Au₅Ca₈Pd (I4̄); r²SCAN; 11 component of the elastic stiffness tensor in Voigt notation 80.4 GPa; 12 component of the elastic stiffness tensor in Voigt notation 26.9 GPa; 13 component of the elastic stiffness tensor in Voigt notation 25.8 GPa; 33 component of the elastic stiffness tensor in Voigt notation 79.2 GPa; 44 component of the elastic stiffness tensor in Voigt notation 8.8 GPa; 66 component of the elastic stiffness tensor in Voigt notation 9.2 GPa
Ca₂Cu₂Mg₃ (C2/m); r²SCAN; 46 component of the elastic stiffness tensor in Voigt notation 1.1 GPa
Ag₅FSe₂ (Cm); r²SCAN (remark: elastically unstable); 11 component of the elastic stiffness tensor in Voigt notation 97.7 GPa; 12 component of the elastic stiffness tensor in Voigt notation 48.3 GPa; 13 component of the elastic stiffness tensor in Voigt notation 62.1 GPa; 22 component of the elastic stiffness tensor in Voigt notation 100 GPa; 23 component of the elastic stiffness tensor in Voigt notation 36.8 GPa; 33 component of the elastic stiffness tensor in Voigt notation 70.5 GPa
BaSr6Ca (C2/m); r²SCAN; 11 component of the elastic stiffness tensor in Voigt notation 14.1 GPa; 12 component of the elastic stiffness tensor in Voigt notation 10.8 GPa; 13 component of the elastic stiffness tensor in Voigt notation 9.0 GPa; 22 component of the elastic stiffness tensor in Voigt notation 21.0 GPa; 23 component of the elastic stiffness tensor in Voigt notation 3.6 GPa; 33 component of the elastic stiffness tensor in Voigt notation 22.3 GPa
Br₂Cl₄Cs₂Pa (C2/m); r2SCAN+rVV10; 46 component of the elastic stiffness tensor in Voigt notation -0.2 GPa
Ag₄Au₂Ba₃ (C2/m); r²SCAN; 46 component of the elastic stiffness tensor in Voigt notation 1.9 GPa
AsNiTa₂ (P2₁/m); r²SCAN; 11 component of the elastic stiffness tensor in Voigt notation 344 GPa; 12 component of the elastic stiffness tensor in Voigt notation 171 GPa; 13 component of the elastic stiffness tensor in Voigt notation 163 GPa; 22 component of the elastic stiffness tensor in Voigt notation 369 GPa; 23 component of the elastic stiffness tensor in Voigt notation 167 GPa; 33 component of the elastic stiffness tensor in Voigt notation 319 GPa
C₁₁H₁₄Ag₂I₃NS₂ (P1̄); r2SCAN+rVV10; 45 component of the elastic stiffness tensor in Voigt notation -2.1 GPa; 46 component of the elastic stiffness tensor in Voigt notation 2.7 GPa; 56 component of the elastic stiffness tensor in Voigt notation -0.7 GPa
KO₈PrS₂ (P1̄); r²SCAN; 11 component of the elastic stiffness tensor in Voigt notation 83.4 GPa; 12 component of the elastic stiffness tensor in Voigt notation 31.3 GPa; 13 component of the elastic stiffness tensor in Voigt notation 41.5 GPa; 22 component of the elastic stiffness tensor in Voigt notation 106 GPa; 23 component of the elastic stiffness tensor in Voigt notation 32.1 GPa; 33 component of the elastic stiffness tensor in Voigt notation 68.9 GPa
AgAu₂Pd₆ (C2/m); r²SCAN; 11 component of the elastic stiffness tensor in Voigt notation 226 GPa; 12 component of the elastic stiffness tensor in Voigt notation 152 GPa; 13 component of the elastic stiffness tensor in Voigt notation 122 GPa; 22 component of the elastic stiffness tensor in Voigt notation 198 GPa; 23 component of the elastic stiffness tensor in Voigt notation 153 GPa; 33 component of the elastic stiffness tensor in Voigt notation 227 GPa
Co₂Ni₂Pt (C2/m); r²SCAN; 46 component of the elastic stiffness tensor in Voigt notation -20.6 GPa
tetragonal C₂Sr; r²SCAN (remark: elastically unstable); 11 component of the elastic stiffness tensor in Voigt notation 89.2 GPa; 12 component of the elastic stiffness tensor in Voigt notation 30.8 GPa; 13 component of the elastic stiffness tensor in Voigt notation 16.0 GPa; 33 component of the elastic stiffness tensor in Voigt notation 184 GPa; 44 component of the elastic stiffness tensor in Voigt notation -1.1 GPa; 66 component of the elastic stiffness tensor in Voigt notation 40.6 GPa
Ca2HfNbN4 (P2/m); r²SCAN; 11 component of the elastic stiffness tensor in Voigt notation 411 GPa; 12 component of the elastic stiffness tensor in Voigt notation 93.7 GPa; 13 component of the elastic stiffness tensor in Voigt notation 87.4 GPa; 22 component of the elastic stiffness tensor in Voigt notation 404 GPa; 23 component of the elastic stiffness tensor in Voigt notation 90.0 GPa; 33 component of the elastic stiffness tensor in Voigt notation 381 GPa
Pr₂Se₅U (Pnma); r2SCAN+rVV10; 44 component of the elastic stiffness tensor in Voigt notation 40.8 GPa; 55 component of the elastic stiffness tensor in Voigt notation 33.7 GPa; 66 component of the elastic stiffness tensor in Voigt notation 36.7 GPa
Y2Ir12P7 (P-3); r²SCAN; 15 component of the elastic stiffness tensor in Voigt notation -7.4 GPa
CoFe₂O₉Sr₃ (C2/m); r2SCAN+U; 46 component of the elastic stiffness tensor in Voigt notation 7.6 GPa
C9H11NO5 (P21); r2SCAN+rVV10; 46 component of the elastic stiffness tensor in Voigt notation -2.9 GPa
Mo₂RhTa₃ (Cmmm); r²SCAN; 44 component of the elastic stiffness tensor in Voigt notation 87.4 GPa; 55 component of the elastic stiffness tensor in Voigt notation 91.8 GPa; 66 component of the elastic stiffness tensor in Voigt notation 158 GPa
Al₅Y₃ (Cmcm); r²SCAN; 44 component of the elastic stiffness tensor in Voigt notation 23.1 GPa; 55 component of the elastic stiffness tensor in Voigt notation 40.9 GPa; 66 component of the elastic stiffness tensor in Voigt notation 19.2 GPa
YSc2CuAl3Ge2 (Amm2); r²SCAN; 11 component of the elastic stiffness tensor in Voigt notation 181 GPa; 12 component of the elastic stiffness tensor in Voigt notation 54.5 GPa; 13 component of the elastic stiffness tensor in Voigt notation 67.2 GPa; 22 component of the elastic stiffness tensor in Voigt notation 174 GPa; 23 component of the elastic stiffness tensor in Voigt notation 58.0 GPa; 33 component of the elastic stiffness tensor in Voigt notation 155 GPa
Mo₄V₃W₄ (C2/m); r²SCAN; 44 component of the elastic stiffness tensor in Voigt notation 133 GPa; 55 component of the elastic stiffness tensor in Voigt notation 137 GPa; 66 component of the elastic stiffness tensor in Voigt notation 117 GPa; 15 component of the elastic stiffness tensor in Voigt notation 20.3 GPa; 25 component of the elastic stiffness tensor in Voigt notation -26.1 GPa; 35 component of the elastic stiffness tensor in Voigt notation 6.3 GPa
Er₂O₇Sn₂ (Fd3̄m); r²SCAN; 11 component of the elastic stiffness tensor in Voigt notation 351 GPa; 12 component of the elastic stiffness tensor in Voigt notation 113 GPa; 44 component of the elastic stiffness tensor in Voigt notation 98.2 GPa
Nb₃O₆Ti (R3̄); r2SCAN+U; 15 component of the elastic stiffness tensor in Voigt notation -19.3 GPa
BaOSeZn (P3m1); r²SCAN; 11 component of the elastic stiffness tensor in Voigt notation 98.1 GPa; 12 component of the elastic stiffness tensor in Voigt notation 46.0 GPa; 13 component of the elastic stiffness tensor in Voigt notation 38.9 GPa; 33 component of the elastic stiffness tensor in Voigt notation 73.6 GPa; 44 component of the elastic stiffness tensor in Voigt notation 25.5 GPa; 14 component of the elastic stiffness tensor in Voigt notation -12.9 GPa